According to DFT-HSE06, Rb$_{2}$CdTiO$_{4}$ [I$\bar{4}$] (on the lattice of K2CdTiO4) (remark: doubtful: it relaxed to a cell whose proportions differ from the given one's by over 8%) has a theoretical E$_{g}$^dir of 4.949 eV, a Hill shear modulus of 10.86 GPa, a Young's modulus E in the Hill approximation of 30.69 GPa, a C$_{11}$ of 117.3 GPa, a C$_{12}$ of 60.78 GPa and a C$_{13}$ of 64.75 GPa.
According to DFT-r2SCAN, MgCd$_{2}$ZnSe$_{4}$ [I$\bar{4}$] (remark: signs depend on the cell's orientation) has a SHG coefficient d$_{14}$ of -18.2 pm/V and a SHG coefficient d$_{31}$ of -0.86 pm/V.
According to DFT-r2SCAN, Pd3BiP [Imma] has an average volume per atom of 19 A^3/atom.
According to DFT-r2SCAN, ScBi$_{2}$AlO$_{6}$ [P2$_{1}$/c] has a m$_{h}$* (harmonic average over directions) of 1.216 m0, a Hill shear modulus of 78.57 GPa, a Young's modulus E in the Hill approximation of 206.0 GPa, a Poisson's ratio (Hill) of 0.311 and a v$_{L}$ (polycrystal) of 5.926 km s⁻¹.
According to r2SCAN with HSE06 band edges, P vacancy in wurtzite GaP [P63mc] (remark: further charges may be stable) has a ZPL (e⁻ capture at q = +1) of 1.10 eV, a reorganization energy for electron capture by the q = +1 defect of 0.33 eV, an average phonon energy for electron capture in charge state +1 of 19 meV, a Huang–Rhys factor (lower bound) for electron capture in the +1 charge state of 17.8, a classical nonradiative multiphonon (NMP) barrier for electron capture in charge state +1 of 0.44 eV and a PL peak position for radiative electron capture by the +1 charge state of 0.76 eV.
At the DFT-r2SCAN level, the (10-10) surface of La5RuPb3 [P63/mcm] (ending in Pb over La) shows a change in distance of the outermost Pb atoms from the slab midplane on relaxation of -0.19 Å.
According to SevenNet-0 (machine-learned potential), Mg$_{5}$CdIr$_{4}$Ag$_{2}$ [I4/mmm] has a formation energy per atom of -0.2 eV/atom.
According to HSE06+D3(BJ), Se$_{I}$ (site 3 of 3) in LuSbI$_{6}$ [C2] (1 in 24) has a theoretical maximum bandgap in the neighbourhood of the Fermi energy of 2.325 eV, a total spin moment m$_{s}$ of the cell of 1 Bohr magnetons and a maximum spin magnetic moment on a single atom of 0.506 Bohr magnetons.
At the DFT-r2SCAN level, Sc2GeS4 [Pnma] shows a distance to the convex hull of 78 meV per atom, an atomisation energy per atom of 4.97 eV/atom and a density of 3.25 g/cm³.
According to DFT-r2SCAN, Sc$_{6}$Ir$_{5}$Cu [Cmmm] has a g(E$_{F}$) of 0.41 per eV per atom.
At the DFT-HSE06 level, Ca$_{2}$FeTaO$_{6}$ [P2$_{1}$/m] shows a theoretical band gap of 3.4 eV.
According to r2SCAN+U, Mg2ZnNiO4 [P2/m] has an average nickel spin moment with its induced spin polarisation included of 2 Bohr magnetons.
At the DFT-r2SCAN level, tetragonal YMn2Ga2C [P4/mmm] shows a formation energy per atom of -0.4 eV/atom.
According to PET-MAD-S 1.6 (machine-learned potential), Hg$_{2}$Mg$_{2}$Se$_{3}$Te [P$\bar{4}$m2] (+1.6% biaxial strain in the (100) plane, other dimensions held) has a lowest Γ-point phonon frequency excluding acoustic modes (imaginary reported as negative) of 19.46 cm-1.
At the DFT-r2SCAN level, Mg$_{13}$Au$_{2}$ [P$\bar{1}$] shows a minimum magnesium–gold bond distance d$_{min}$ of 2.65 Å.
According to DFT-r2SCAN, the (041) surface of SrMg9Ag3 [C2/m] has a workfunction of 3.6 eV.
At the rVV10 level, Sn$_{2}$As$_{2}$STe$_{4}$ [P$\bar{3}$m1] shows a Hill shear modulus of 25.42 GPa, a Young's modulus E in the Hill approximation of 63.31 GPa, a C$_{11}$ of 83.87 GPa, a C$_{12}$ of 22.32 GPa and a C$_{13}$ of 29.06 GPa.
At the DFT-r2SCAN level, TiW$_{2}$ [Fmmm] shows a 3d-projected local density of states at the Fermi level per eV per titanium atom of 1.09 and a 5d-projected local density of states at the Fermi level per eV per tungsten atom of 0.50.
At the r2SCAN+rVV10 level, PbSnTe$_{2}$ [R$\bar{3}$m] shows an in-plane (ab) electron effective mass of 0.19 m0 and an electron effective mass m$_{e}$* along the c direction of 0.19 m0.
At the r2SCAN+rVV10 level, Zn$_{11}$Se$_{10}$ [P$\bar{4}$m2] shows a total magnetic moment per atom of 0.0 μ_B/atom.
At the r2SCAN+rVV10 level, amorphous 27.4Bi$_{2}$O$_{3}$·47.1PbO·25.5BaO (remark: a learned potential made the glass) shows a specific heat capacity in the harmonic approximation at 500 K of 0.245 kJ/(kg K) and a specific heat capacity in the harmonic approximation at 600 K of 0.249 kJ/(kg K).
At the DFT-r2SCAN level, Hg$_{3}$Zn$_{5}$Se$_{8}$ [Pm] shows an average volume per atom of 25 A^3/atom.
According to r2SCAN+U+rVV10, BaAgCu$_{2}$Cl$_{6}$ [P$\bar{1}$] has a main component V$_{zz}$ of the EFG tensor at Ag of -1.81 ×10²¹ V/m², an asymmetry parameter η of the Ag EFG tensor of 0.86, a main component V$_{zz}$ of the EFG tensor at Ba of 5.34 ×10²¹ V/m², an asymmetry parameter η of the Ba EFG tensor of 0.97, a Ba quadrupolar coupling constant C$_{Q}$ (absolute value) of 30.5 MHz and a highest ν$_{NQR}$(Ba) of 17.4 MHz.
At the DFT-r2SCAN level, GdScS$_{3}$ [Pnma] shows a distance to the convex hull of 0.0 meV per atom, an atomisation energy per atom of 5.67 eV/atom and a density of 4.60 g/cm³.
At the DFT-r2SCAN level, YGaSe$_{2}$ [Pm] shows a theoretical E$_{g}$^dir of 0.965 eV.
At the DFT-r2SCAN level, tetragonal Cu$_{3}$AsS$_{4}$ shows a percent a-axis strain at 1% volumetric strain of 0.34 and an axial strain ε$_{c}$ (%) at a volume strain of 1% of 0.33.
At the DFT-r2SCAN level, Cs$_{3}$TiF$_{7}$ [P4/mbm] shows a C$_{11}$ of 29.6 GPa, a C$_{12}$ of 22.5 GPa, a C$_{13}$ of 20.7 GPa, a C$_{33}$ of 48.2 GPa, a C$_{44}$ of 17.0 GPa and a C$_{66}$ of 14.4 GPa.
According to DFT-r2SCAN, Hf$_{2}$AlSi [Amm2] has an unscreened free-electron (Drude) plasma energy of 4.24 eV, a smallest principal value of unscreened ħω_p of 3.68 eV, an energy of the lowest plasmon mode of 17.81 eV, a solar absorptance of an opaque sample of 49 %, a visible transmittance T$_{vis}$ at a film thickness of 10 nm of 26 % and a spectral extent of optical hyperbolicity of 0.00 eV.
According to r2SCAN+rVV10 shifted to the HSE06 gap, Na$_{3}$BiPu$_{2}$Se$_{6}$ [C2/m] has a n(589 nm, E ⊥ ab) of 2.39, a refractive index n$_{a}$ at 589 nm of 2.61 and a refractive index at 589 nm for light polarized along b of 2.64.
According to DFT-HSE06, LiNaMoSe$_{4}$ [I$\bar{4}$] has a theoretical band gap of 1.7 eV.
At the DFT-r2SCAN level, YPtSi$_{2}$ [Immm] shows an ω$_{p}$ of 3.16 eV, an RMS Fermi velocity of 5.65 ×10⁵ m/s, a bulk resistivity × electron mean free path of 29.6 ×10⁻¹⁶ Ω m², a lowest plasma frequency ω$_{p}$ of 2.27 eV, a maximum Drude plasma frequency of 4.02 eV and a resistivity–mean free path product along the best axis of 19.0 ×10⁻¹⁶ Ω m².
At the DFT-HSE06 level, CaAg3O(PO4)3 [P21/m] shows a theoretical minimum direct band gap of 0.97 eV.